## LiEu2(CN2)I3 [Fd-3m, #227]
r2SCAN results
net magnetic moment: 14.00 μB/formula unit

## SrCuAs [P63/mmc, #194]
r2SCAN results
net magnetic moment: 0.00 μB/formula unit